Simulation summary

AlK3P2 in No. 72 / r2SCAN+SOC / unit cell volume (24 atoms) 693.9 Å³
Co9Fe3Si4 in No. 194 / r²SCAN / volume of the unit cell 346.6 Å³ / number of atoms in the cell 32